Calculated properties

TPSS predicts that CrPd2Ni3P3 (space group Amm2) (remark: doubtful: it includes the strain energy of another functional's geometry) has a mixing energy relative to PdNiP and CrNiP in the P-62m structure of -21.57 meV per atom.